DFT results

r2SCAN+rVV10 shifted to the HSE06 gap predicts that Au3Na2RbAs2 (space group R-3m) has a refractive index at long wavelengths of 3.79, an electronic permittivity of 14.3, a refractive index at 589 nm of 3.77, a birefringence at long wavelengths of 0.909, a birefringence at 589 nm of 0.503 and an onset of direct absorption at 1 per μm of 0.66 eV.
r2SCAN shifted to the HSE06 gap gives GaInTeO6 (space group P-31c) a refractive index at long wavelengths of 1.93, an electronic permittivity of 3.71, a refractive index at 589 nm of 1.96, a birefringence at long wavelengths of 0.049, a birefringence at 589 nm of 0.047 and a Abbe number of 35.